cubic BP(111)B on top of cubic UN2(111) was studied in r²SCAN+rVV10, where its work of separation (WoS) equals 1.78 J m-2, its minimum atom–atom distance between film and substrate equals 1.66 Å and its interface dipole potential step ΔV equals 0.65 eV.